Computed values

AgCuInGaTe4 (I-4) by r2SCAN+rVV10 -> vibrational entropy (50 K) 67.2 J/(mol K), vibrational entropy (100 K) 153.6 J/(mol K), vibrational entropy (200 K) 273.6 J/(mol K), vibrational entropy (298 K) 349.6 J/(mol K), vibrational entropy (600 K) 486.4 J/(mol K), vibrational entropy (1000 K) 588.0 J/(mol K)
melt-quenched amorphous Ge27As23Se44S6 by r2SCAN+rVV10 (remark: a learned potential made the glass) -> vibrational entropy at 300 K 4.63 k_B per atom, zero-point energy 29.5 meV/atom
KI3 (Pnma), element: K by r2SCAN, harmonic, at constant volume -> harmonic heat capacity at 298 K by r2SCAN 98.8 J/(mol K)
tetragonal ScNi2P2 (I4/mmm) by PBEsol+DMFT -> electronic heat capacity coefficient γ 3.490 mJ/(mol K²)
trigonal TaNbSi2C4 (P3m1) by PBEsol+DMFT -> electronic heat capacity coefficient γ 7.144 mJ/(mol K²)
hexagonal ZrSiC2 (P63mc) by DFT (r2SCAN) -> entropy at 298.15 K 61.84 J/(mol K)
orthorhombic Pt2TiAl (Pmmn) by DFT (r2SCAN) -> energy above hull 4 meV/atom, cohesive energy 5.96 eV/atom, states at Fermi level 0.58 per eV per atom, unenhanced Sommerfeld coefficient 5.48 mJ/(mol K²), density 12.89 g/cm³, formation energy with spin-orbit coupling -1.037 eV/atom
La(CN2)F (P21/m) by DFT (r2SCAN) -> isochoric heat capacity (50 K) 16.5 J/(mol K), isochoric heat capacity (100 K) 45.0 J/(mol K), isochoric heat capacity (200 K) 76.0 J/(mol K), isochoric heat capacity (298 K) 90.0 J/(mol K), isochoric heat capacity (600 K) 107.5 J/(mol K), isochoric heat capacity (1000 K) 116.5 J/(mol K)